{"formula": "platinum scandium indium telluride Pt2ScInTe5", "sg": "P3m1, #156", "xc": "r²SCAN+rVV10", "formation energy from the elements [eV/atom]": -0.64}
{"formula": "scandium magnesium oxide Sc2MgO", "sg": "R3m, #160", "xc": "DFT (r2SCAN)", "formation energy from the elements [eV/atom]": -1.54}
{"formula": "ordered InP0.25As0.25Sb0.5", "sg": "P-42m, #111", "xc": "SG4", "formation energy from the elements [eV/atom]": -0.05}
{"formula": "TlPb2Se3", "sg": "Immm", "xc": "r²SCAN+rVV10", "formation energy from the elements [eV/atom]": -0.54}
{"formula": "lanthanum copper phosphide LaCu2P2", "sg": "I4/mmm, #139", "xc": "DFT (r2SCAN)", "formation energy from the elements [eV/atom]": -0.83}
{"formula": "Ti6Sn2O", "sg": "Fm-3m", "xc": "DFT (r2SCAN)", "formation energy from the elements [eV/atom]": -0.87}
{"formula": "BiNbO4", "sg": "P-1", "xc": "r²SCAN+D3(BJ)-ATM", "remark": "doubtful: it includes the strain energy of another functional's geometry", "formation energy from the elements [eV/atom]": -2.32}
{"formula": "NbW4Mo", "sg": "C2/m", "xc": "hybrid DFT (HSE06)", "formation energy from the elements [eV/atom]": -0.06}